Simulation summary

Within TASK, Ga<sub>4</sub>GeSb<sub>2</sub>Te (I-42m, tetragonal) is found to have a mean electron mass of 0.05 m_e.
AuAlTe2 (P1) was studied in r²SCAN+rVV10, where its mean electron mass equals 0.57 m_e.
Ba<sub>5</sub>IrBr<sub>5</sub> (C2/m, monoclinic) was studied in r²SCAN+rVV10, where its mean electron mass equals 2.90 m_e.
KBeAs (P-6m2, hexagonal) was studied in r2SCAN, where its mean electron mass equals 0.52 m_e.
Within r2SCAN, FrVN<sub>2</sub> (Fd-3m, cubic) is found to have a mean electron mass of 0.38 m_e.
Au3K2RbAs2 (R-3m, no. 166) was studied in r²SCAN+rVV10, where its mean electron mass equals 0.24 m_e.
KNbPSe5 (C2/m) was studied in r²SCAN+rVV10, where its mean electron mass equals 1.30 m_e.
Within OFR2, CaHgAs (C2/m, monoclinic) (remark: doubtful: the gap is so narrow that the bands may be inverted) is found to have a mean electron mass of 0.18 m_e.